Computed values

When monolayer WSi2N4 on Cd(10-10) is calculated with r2SCAN+rVV10, the vacuum level shift on adding the 2D layer is -0.367 eV.